Computed values

Within GGA-PBEsol, the silicon (111) surface at −2.5% applied strain with CH$_{3}$ grafted on two-thirds of the sites and SiH$_{3}$ on the rest (remark: counted from the hydrogen-terminated face) is found to have an induced surface stress Δσ$_{s}$ of -0.637 N/m.